First-principles data

## Li3CeBi2 (space group P-3m1)
DFT-r2SCAN results
shear modulus: 28.8 GPa
Young's modulus: 69.4 GPa
Poisson's coefficient ν: 0.20
ρ: 6.62 g cm⁻³
bulk modulus B: 38.9 GPa
universal anisotropy: 1.1